Calculations on the (010) surface of orthorhombic Fe23B6 (iron boride) (Cmmm) with RPBE yield a RPBE adsorption energy of N of -1.00 eV.